Crystal	Symmetry	Theory	Remark	Result
Cu3V2O8	P-1	PBE0	-	unit-cell volume (Z = 1) 164.7 Å³
KIrO3	Pn-3	r²SCAN	-	unit cell volume 846.0 Å³; number of formula units Z 12; volume per atom 14.10 Å³
AgAl3	R-3m	EAM (force field)	-	volume of the conventional unit cell (hexagonal axes, 12 atoms) 199.6 Å³
In2GaAl2P5	Cm	PBE	-	unit cell volume 457.8 Å³; number of formula units Z 2; volume per atom 22.89 Å³
BaRaCaTeO6	F-43m	PBEsol	-	unit-cell volume (Z = 4) 598.5 Å³
Mg2PBr	R-3m	r²SCAN	-	unit cell volume (hexagonal axes) 556.6 Å³; number of atoms in the cell 24
GaBAsSb	Cc	PBEsol	-	unit cell volume 318.5 Å³; number of formula units Z 4
beta-LiAl	Fd-3m	PBE0	-	unit-cell volume 253.1 Å³; number of atoms in the cell 16
Ir3InB	R-3m	r²SCAN	-	cell volume V (hexagonal axes) 433.2 Å³; number of formula units Z 6
Cs4MgAs2Cl12	R-3m	SevenNet-0 (machine-learned potential)	-	volume of the conventional unit cell (hexagonal axes) 1821 Å³; number of formula units Z 3
PaN	P63mc	revTPSS	-	unit cell volume (Z = 2) 72.57 Å³
TaRu4Al3	Im-3m	r²SCAN	-	unit cell volume (16 atoms) 222.4 Å³
κ-Hf9W4Fe	-	PBE	-	volume of the unit cell (28 atoms) 553.6 Å³
MgLaPd2Al	I-4m2	MS2	-	unit cell volume 203.1 Å³; number of formula units Z 2
Ta7Mo	Cmmm	EAM (force field)	-	unit cell volume 282.6 Å³; number of atoms in the cell 16
SnPtS2Te2	P2/m	PET-OMAD-S (machine-learned potential)	-	volume of the conventional unit cell (6 atoms) 141.7 Å³
KBaAgHfS4	P-42c	HSE06	-	unit-cell volume 448.3 Å³; number of atoms in the cell 16
Ga2Si2S3O3	P1	SevenNet-0 (machine-learned potential)	-	cell volume V 173.2 Å³; number of atoms in the cell 10
Li2MnTi3O8	R-3m	PBE+U	-	unit cell volume (hexagonal axes) 472.1 Å³; number of formula units Z 3
Zn8SnGe3O16	Cm	rigid-ion Morse (force field)	doubtful: the cell isn't fully relaxed	cell volume V 588.3 Å³; number of formula units Z 2
Ru2Cu4Si	Cm	r²SCAN	-	volume of the conventional unit cell 1697 Å³; number of atoms in the cell 140
Fe3NiGa12	Amm2	PBEsol	-	unit-cell volume 492.9 Å³; number of formula units Z 2
Li2NbF6	C2/m	PET-MAD-S 1.6 (machine-learned potential)	-	cell volume 191.5 Å³; number of formula units Z 2; volume per atom 10.64 Å³
Ba2Ca3Pd2	C2/m	r²SCAN	-	cell volume V 493.2 Å³; number of atoms in the cell 14